Within r²SCAN, Co2MnGe (space group P4/mmm, tetragonal) is found to have a Ge 4p orbital occupancy per atom of 3.1 and a centroid of the occupied Ge 4p PDOS (E_F = 0) of -4.70 eV.
Within r²SCAN, CaCo2As2 (space group P4/nmm) is found to have a Co 3d orbital occupancy per atom of 8.0, a centroid of the occupied Co 3d PDOS (E_F = 0) of -2.03 eV, an As 4s orbital occupancy per atom of 1.7, a centroid of the occupied As 4s PDOS (E_F = 0) of -11.84 eV, an As 4p orbital occupancy per atom of 4.0 and a centroid of the occupied As 4p PDOS (E_F = 0) of -4.12 eV.
Ti3Ru2Rh (space group P4/mmm, tetragonal) was studied in r²SCAN, where its Ti 3d orbital occupancy per atom equals 2.7, its centroid of the occupied Ti 3d PDOS (E_F = 0) equals -3.00 eV, its Ru 4d orbital occupancy per atom equals 7.4, its centroid of the occupied Ru 4d PDOS (E_F = 0) equals -3.32 eV, its Rh 4d orbital occupancy per atom equals 8.3 and its centroid of the occupied Rh 4d PDOS (E_F = 0) equals -3.72 eV.
Within r²SCAN, Pd8AuGa2 (space group C2/m, monoclinic) is found to have a Ga 4p orbital occupancy per atom of 2.0 and a centroid of the occupied Ga 4p PDOS (E_F = 0) of -3.98 eV.
Within r²SCAN, K2BaZn2O4 (space group C2/m, monoclinic) is found to have a K 3p orbital occupancy per atom of 6.0, a VBM-referenced center of mass of the occupied K 3p partial DOS of -12.84 eV, a Ba 5p orbital occupancy per atom of 5.9, a VBM-referenced center of mass of the occupied Ba 5p partial DOS of -10.67 eV, a Zn 3d orbital occupancy per atom of 9.9 and a VBM-referenced center of mass of the occupied Zn 3d partial DOS of -5.02 eV.
Within r²SCAN+rVV10, AgAuTe (space group C2/m) is found to have a Te 5p orbital occupancy per atom of 4.5 and a centroid of the occupied Te 5p PDOS (E_F = 0) of -3.02 eV.
Ba3Sb2Se7 (space group C2/c, monoclinic) was studied in r²SCAN+rVV10, where its Ba 5p orbital occupancy per atom equals 6.0, its VBM-referenced center of mass of the occupied Ba 5p partial DOS equals -12.18 eV, its Sb 5s orbital occupancy per atom equals 1.8, its VBM-referenced center of mass of the occupied Sb 5s partial DOS equals -8.25 eV, its Sb 5p orbital occupancy per atom equals 2.6 and its Se 4p orbital occupancy per atom equals 4.8.
C2H4AlCl4Cu (space group Pna21) was studied in r²SCAN+rVV10, where its Cu 3d orbital occupancy per atom equals 9.7, its VBM-referenced center of mass of the occupied Cu 3d partial DOS equals -0.59 eV, its Al 3p orbital occupancy per atom equals 1.5, its C 2p orbital occupancy per atom equals 3.3, its H 1s orbital occupancy per atom equals 0.7 and its VBM-referenced center of mass of the occupied H 1s partial DOS equals -5.75 eV.
Ti2Co5SiB2 (space group P4/mbm, tetragonal) was studied in r²SCAN, where its Ti 3d orbital occupancy per atom equals 2.9, its centroid of the occupied Ti 3d PDOS (E_F = 0) equals -2.61 eV, its Co 3d orbital occupancy per atom equals 7.9, its centroid of the occupied Co 3d PDOS (E_F = 0) equals -2.59 eV, its Si 3p orbital occupancy per atom equals 3.0 and its centroid of the occupied Si 3p PDOS (E_F = 0) equals -4.81 eV.
Within r²SCAN, Sr2NiCu3As4 (space group P-4m2, tetragonal) is found to have a Ni 3d orbital occupancy per atom of 9.0, a centroid of the occupied Ni 3d PDOS (E_F = 0) of -1.55 eV, a Cu 3d orbital occupancy per atom of 9.7, a centroid of the occupied Cu 3d PDOS (E_F = 0) of -3.40 eV, an As 4s orbital occupancy per atom of 1.8 and a centroid of the occupied As 4s PDOS (E_F = 0) of -11.33 eV.
Within r²SCAN, HfFeCo (space group Imma, orthorhombic) is found to have a Hf 5d orbital occupancy per atom of 3.2, a centroid of the occupied Hf 5d PDOS (E_F = 0) of -2.64 eV, a Fe 3d orbital occupancy per atom of 6.7, a centroid of the occupied Fe 3d PDOS (E_F = 0) of -2.83 eV, a Co 3d orbital occupancy per atom of 7.8 and a centroid of the occupied Co 3d PDOS (E_F = 0) of -2.39 eV.
Ac4CoBr5 (space group Immm, orthorhombic) was studied in r²SCAN+rVV10, where its Br 4p orbital occupancy per atom equals 5.3 and its centroid of the occupied Br 4p PDOS (E_F = 0) equals -5.29 eV.
Ga2CrSbO8 (space group Cmmm, orthorhombic) was studied in r²SCAN+U, where its Ga 4s orbital occupancy per atom equals 0.5, its VBM-referenced center of mass of the occupied Ga 4s partial DOS equals -6.33 eV, its Ga 4p orbital occupancy per atom equals 0.7, its VBM-referenced center of mass of the occupied Ga 4p partial DOS equals -4.26 eV, its Cr 3d orbital occupancy per atom equals 3.9 and its VBM-referenced center of mass of the occupied Cr 3d partial DOS equals -3.71 eV.
Within r²SCAN+rVV10, (NH4)2ReCl6 (space group Fm-3m, cubic) is found to have a N 2p orbital occupancy per atom of 4.2, a VBM-referenced center of mass of the occupied N 2p partial DOS of -8.81 eV, a H 1s orbital occupancy per atom of 0.4, a VBM-referenced center of mass of the occupied H 1s partial DOS of -8.81 eV, a Re 5d orbital occupancy per atom of 4.9 and a VBM-referenced center of mass of the occupied Re 5d partial DOS of -3.14 eV.
Ca2LaCu2Zn2Si4 (space group Immm) was studied in r²SCAN, where its Zn 3d orbital occupancy per atom equals 10, its centroid of the occupied Zn 3d PDOS (E_F = 0) equals -7.69 eV, its Si 3p orbital occupancy per atom equals 3.7 and its centroid of the occupied Si 3p PDOS (E_F = 0) equals -2.63 eV.
NaLiH2 (space group R-3m) was studied in r²SCAN, where its H 1s orbital occupancy per atom equals 1.6 and its VBM-referenced center of mass of the occupied H 1s partial DOS equals -1.17 eV.
PuRhHg (space group Cmcm, orthorhombic) was studied in r²SCAN, where its Pu 6d orbital occupancy per atom equals 2.5, its centroid of the occupied Pu 6d PDOS (E_F = 0) equals -2.69 eV, its Pu 5f orbital occupancy per atom equals 5.3, its centroid of the occupied Pu 5f PDOS (E_F = 0) equals -1.23 eV, its Rh 4d orbital occupancy per atom equals 8.3 and its centroid of the occupied Rh 4d PDOS (E_F = 0) equals -2.59 eV.
Within r²SCAN, Ti4Ni15Cu (space group P4/mmm, tetragonal) is found to have a Ti 3d orbital occupancy per atom of 3.0, a centroid of the occupied Ti 3d PDOS (E_F = 0) of -2.86 eV, a Ni 3d orbital occupancy per atom of 8.8, a centroid of the occupied Ni 3d PDOS (E_F = 0) of -2.15 eV, a Cu 3d orbital occupancy per atom of 9.7 and a centroid of the occupied Cu 3d PDOS (E_F = 0) of -2.78 eV.
Cs3PaPu2Te6 (space group C2/m, monoclinic) was studied in r²SCAN+rVV10, where its Cs 5p orbital occupancy per atom equals 6.0, its centroid of the occupied Cs 5p PDOS (E_F = 0) equals -9.97 eV, its Pa 6d orbital occupancy per atom equals 2.4, its Pa 5f orbital occupancy per atom equals 1.8, its centroid of the occupied Pa 5f PDOS (E_F = 0) equals -1.11 eV and its Pu 6d orbital occupancy per atom equals 1.9.
Ti3Ir2Zn3 (space group P-62m, hexagonal) was studied in r²SCAN, where its Ti 3d orbital occupancy per atom equals 3.0, its centroid of the occupied Ti 3d PDOS (E_F = 0) equals -2.25 eV, its Ir 5d orbital occupancy per atom equals 8.0, its centroid of the occupied Ir 5d PDOS (E_F = 0) equals -3.58 eV, its Zn 3d orbital occupancy per atom equals 10 and its centroid of the occupied Zn 3d PDOS (E_F = 0) equals -7.32 eV.
Ag2MgInTe4 (space group I-4, tetragonal) was studied in r²SCAN+rVV10, where its Ag 4d orbital occupancy per atom equals 9.8, its centroid of the occupied Ag 4d PDOS (E_F = 0) equals -3.76 eV, its In 5s orbital occupancy per atom equals 1.1, its centroid of the occupied In 5s PDOS (E_F = 0) equals -5.92 eV, its In 5p orbital occupancy per atom equals 1.7 and its Te 5s orbital occupancy per atom equals 1.8.
Within r²SCAN+U+rVV10, Ni5(TeO3)4Br2 (space group C2/c, monoclinic) is found to have a Br 4p orbital occupancy per atom of 5.6, a VBM-referenced center of mass of the occupied Br 4p partial DOS of -1.47 eV, an O 2p orbital occupancy per atom of 5.1 and a VBM-referenced center of mass of the occupied O 2p partial DOS of -3.29 eV.
CsRbZrF6 (space group P-31c, trigonal) was studied in r²SCAN, where its F 2p orbital occupancy per atom equals 5.6 and its VBM-referenced center of mass of the occupied F 2p partial DOS equals -0.80 eV.
Within r²SCAN+U, Ba3Fe2HfO9 (space group P-3m1, trigonal) is found to have an O 2p orbital occupancy per atom of 5.1 and a centroid of the occupied O 2p PDOS (E_F = 0) of -2.02 eV.